First-principles data

formula; space group; functional; result
H4Si4B2O9; P1; PBE; cell volume V (Z = 1) 517.4 Å³
SrTiO3; P4mm; PBEsol; unit cell volume (Z = 1) 59.21 Å³